Simulation summary

Q: What does r2SCAN+rVV10 give for the thallium(0001)–1L-PdS2 interface?
A: The work of separation without relaxation is 0.524 J/m^2, the interlayer distance is 2.793 Å, the contact work function is 3.605 eV and the vacuum level (VL) shift due to the added sheet is 0.780 eV.

Q: What does r2SCAN+rVV10 give for the dicalcium nitride–1L-h-BN interface?
A: The work of separation without relaxation is 0.146 J/m^2, the interlayer distance is 4.42 Å, the contact work function is 3.556 eV and the vacuum level (VL) shift due to the added sheet is -0.569 eV.

Q: What does r2SCAN+rVV10 give for the arsenic(01-12)–1L-MoSi2N4 interface?
A: The work of separation without relaxation is 0.320 J/m^2, the interlayer distance is 3.377 Å, the contact work function is 4.443 eV and the vacuum level (VL) shift due to the added sheet is -0.181 eV.

Task: estimate the r2SCAN+rVV10 result for the palladium(111)–1L-arsenene interface.
Answer: work of separation without relaxation 2.025 J/m^2, interlayer distance 2.165 Å, contact work function 5.361 eV and vacuum level (VL) shift due to the added sheet -0.610 eV